Calculated properties

[r²SCAN+rVV10] chalcopyrite AgInS2 (I-42d, tetragonal): total spin moment per formula unit = 0.00 μB
[HSE06 hybrid DFT] ScMnC2 (P4/nmm, tetragonal) (remark: other calculations of this phase find no net moment): total spin moment per formula unit = 3.39 μB
[r²SCAN+U+rVV10] Co2O(SO4) (I41/amd, tetragonal): total spin moment per formula unit = 0.00 μB
[HSE06 hybrid DFT] Tl3CeF6 (Fm-3m, cubic) (remark: another spin order may be lower): total spin moment per formula unit = 1.0 μB
[DFT (PBEsol)] Gd5AsSb4 (I4/mmm, tetragonal) (remark: another spin order may be lower): total spin moment per formula unit = 34.89 μB
[WC] Co2Ag (P4/mmm, tetragonal) (remark: another spin order may be lower): total spin moment per formula unit = 3.70 μB
[DFT (PBE)] Sr2FeVO6 (P4/mmm, tetragonal) (remark: other calculations of this phase find no net moment): total spin moment per formula unit = 3.01 μB
[HSE06 hybrid DFT] Cd2SiO4 (Fddd, orthorhombic): total spin moment per formula unit = 0.00 μB
[optPBE-vdW] Ag2Cu3F8 (C2/m, monoclinic): total spin moment per formula unit = 3.00 μB
[rev-vdW-DF2] CaCdSn (P-62m, hexagonal): total spin moment per formula unit = 0.00 μB
[PBE+U] MnO2 (P42nm, tetragonal): total spin moment per formula unit = 0.00 μB
[r2SCAN meta-GGA] Nd2Rh4In3 (C2/m, monoclinic) (remark: 4f moments left out): total spin moment per formula unit = 0.00 μB
[r2SCAN meta-GGA] Mg2CuZnO4 (Amm2, orthorhombic) (remark: another spin order may be lower): total spin moment per formula unit = 1.00 μB
[r2SCAN meta-GGA] Na4OBr2 (I4/mmm): total spin moment per formula unit = 0.00 μB
[DFT-LDA] Ge2V2Te5 (P-3m1) (remark: another spin order may be lower): total spin moment per formula unit = 4.08 μB
[PBEsol+U] GdPtHgAg (F-43m, cubic) (remark: another spin order may be lower): total spin moment per formula unit = 7.25 μB
[r²SCAN+rVV10] NaBaC8 (P3m1, trigonal): total spin moment per formula unit = 0.00 μB
[r²SCAN+rVV10] BN (P63/mmc, hexagonal): total spin moment per formula unit = 0.00 μB
[r²SCAN+U] WMoCl6 (C2, monoclinic): total spin moment per formula unit = 0.00 μB
[r²SCAN+U] Cu3(PO4)2 (P21/c, monoclinic): total spin moment per formula unit = 1.00 μB
[r²SCAN+rVV10] Cs4PtSn9 (P2/c): total spin moment per formula unit = 0.00 μB
[r²SCAN+rVV10] Tl4HgI6 (P4/mnc): total spin moment per formula unit = 0.00 μB
[DFT (PBEsol)] CoPt2Ni (C2/m, monoclinic) (remark: another spin order may be lower): total spin moment per formula unit = 3.13 μB
[HSEsol] TiFeO3 (Amm2, orthorhombic) (remark: another spin order may be lower): total spin moment per formula unit = 4.0 μB